DFT results

Calculations on FeV(P2O7)2 (space group P1) with r2SCAN+U yield a rigidity modulus of 41.2 GPa, a Young's modulus of 102 GPa, a Poisson's ratio σ of 0.24, a ρ of 2.95 g cm⁻³, a bulk modulus of 54.8 GPa and a universal anisotropy of 2.1.
Calculations on HgMn(SeCN)4 (space group I-4) with r2SCAN yield a rigidity modulus of 3.6 GPa, a Young's modulus of 9.5 GPa, a Poisson's ratio σ of 0.32, a ρ of 3.54 g cm⁻³, a bulk modulus of 6.8 GPa and a universal anisotropy of 2.5.